{"compound": "CuPdRh2O6", "space_group": "Cmmm", "method": "r²SCAN+U", "saturation magnetisation μ_0M_s [T]": 0.28, "DOS spin polarization at E_F [%]": -50}
{"compound": "LaCoPdGe2", "space_group": "I-4m2", "method": "r2SCAN", "largest local spin moment inside an integration sphere [μB]": 1.68}
{"compound": "cubic inverse perovskite Ca3SiO", "system": "(110)-oriented surface, top layer a half layer of Ca, then CaSiO, from the bulk band edges", "method": "HSE06", "remark": "The ionisation energy lies outside the usual range, so it may be wrong", "surface ionization energy [eV]": 1.65}
{"compound": "BiOI monolayer contacted by W(111)", "method": "r²SCAN+rVV10 with HSE06 band edges", "remark": "the sheet didn't stay whole; this method failed a lab check: a barrier's change between two contacts, against spectra", "E_F − E_v at the interface [eV]": 2.704}
{"compound": "Sc5Si2Bi2", "space_group": "Cmce", "method": "r2SCAN", "volumetric mass density [g/cm³]": 5.79, "decomposition energy ΔE_d (compound minus competing phases) [meV per atom]": -15, "atomization energy per atom [eV per atom]": 4.63, "electronic DOS g(E_F) [per eV per atom]": 0.57}
{"compound": "T2-MgAl2C2", "system": "Al monovacancy (V_Al)", "method": "r²SCAN with HSE06 band edges", "trap level E_t − E_v (-2/-3) [eV]": 1.09, "trap depth E_c − E_t (-2/-3) [eV]": 1.40}
{"compound": "Mg3ZrO5", "space_group": "P21/c", "method": "r2SCAN", "volumetric mass density [g/cm³]": 4.24, "decomposition energy ΔE_d (compound minus competing phases) [meV per atom]": 40, "atomization energy per atom [eV per atom]": 5.97}
{"compound": "AuRhO2", "space_group": "P63/mmc", "system": "(10-10)-oriented surface, 10.6 Å film", "method": "PBEsol", "E_vac − E_F [eV]": 4.96}